First-principles data

Ni₂Fe₃P₆TeO₂₄ (space group R3, no. 146) | r²SCAN+U and HSE06 | ωLO,max: 1284 1/cm